Simulation summary

- LaPt<sub>3</sub>B<sub>2</sub> [P6/mmm]: r2SCAN largest atomic moment 0.13 μB, magnetisation 0.04 T, size of the spin polarisation at Fermi level 13 %, lead of parallel spins over the best other order 20 meV per magnetic atom
- RbOH·2H2O [P42mc]: r²SCAN+rVV10 formation energy -1.21 eV per atom; vs experiment: RbOH(H2O)2 (phase not stated): formation enthalpy -250.8 kcal/mol (298 K)
- NaBaTl<sub>7</sub> [P-6m2]: r2SCAN density 9.55 g/cm³, energy above competing phases 21 meV/atom, cohesive energy 2.17 eV/atom, states at Fermi level 0.24 per eV per atom
- UFeSi2 [Cmcm]: r2SCAN density 8.95 g/cm³, energy above competing phases 62 meV/atom, cohesive energy 5.24 eV/atom, states at Fermi level 0.79 per eV per atom
- MgPdZn [P4/nmm]: PBEsol formation energy -0.44 eV per atom
- RhIrAl<sub>2</sub> [P4/mmm]: r2SCAN spin polarisation of the current, negative for the minority spin 0.0 %
- BaP8 [P-1]: r2SCAN density 3.09 g/cm³, energy above competing phases 140 meV/atom, cohesive energy 3.51 eV/atom
- B3 aluminum phosphide: PBE volume 20.9 Å³ per atom
- OsPS [P2<sub>1</sub>/c]: r2SCAN formation energy -0.57 eV per atom
- BaBiF6 [C2]: r2SCAN magnetic moment 0.00 μB per atom
- CrSbS [P213]: r²SCAN+rVV10 density 5.75 g/cm³, energy above competing phases 131 meV/atom, cohesive energy 3.70 eV/atom
- Li<sub>3</sub>MgPtAu<sub>3</sub> [R-3m]: r2SCAN density 11.50 g/cm³, energy above competing phases 68 meV/atom, states at Fermi level 0.19 per eV per atom